- HfTi2SiC4 (P3m1): GGA-PBEsol unit cell volume (8 atoms) 102.7 Å³, volume per atom 12.84 Å³